[r2SCAN+rVV10] Mg6SbAsN2 in #123: cell volume = 155.2 Å³, number of atoms in the cell = 10, volume per atom = 15.52 Å³
[r2SCAN+SOC] V3Mo2 in #69: cell volume = 281.6 Å³, number of atoms in the cell = 20
[r2SCAN] RuRhAl2 in #123: cell volume (4 atoms) = 52.78 Å³
[vdW-DF2] Bi2O2Se in #139: cell volume (10 atoms) = 208.6 Å³
[SevenNet-l3i5 (machine-learned potential)] WGeSi in I4mm: cell volume (6 atoms) = 86.98 Å³
[r2SCAN] Ga3Al10O17 in C2/m: cell volume = 629.4 Å³, number of atoms in the cell = 60
[PET-MAD-S 1.6 (machine-learned potential)] Al5P4As in R3m: cell volume (hexagonal axes) = 629.5 Å³, number of formula units Z = 3
[LDA] BaSi6N8O in #44: cell volume = 374.5 Å³, number of atoms in the cell = 32